DFT results

compound  symmetry  system  functional  result
Sr2VN3  Cmce, orthorhombic  electrons as charge carriers  r²SCAN with spin–orbit coupling  maximum power factor divided by relaxation time at 300 K 6.6 ×10¹⁰ W/(m K² s); maximum power factor divided by relaxation time at 600 K 16 ×10¹⁰ W/(m K² s); maximum power factor divided by relaxation time at 900 K 23 ×10¹⁰ W/(m K² s)
(010) Mo3CoNi2Si3 surface  Imm2, orthorhombic  4.0 Å slab  GGA-PBEsol  surface energy 2.13 J m⁻²
sulvanite-type copper niobium selenide  -  -  r²SCAN with spin–orbit coupling  undoped Seebeck coefficient at 900 K 70 μV K⁻¹
Pm-3m BaSnO3 (100) on top of F-43m GaAs (100), fit 2  -  -  r²SCAN+rVV10 with HSE06 band edges  valence band offset ΔE_v (positive if lower in the substrate) -1.84 eV; conduction band offset ΔE_c (positive if lower in the substrate) -0.565 eV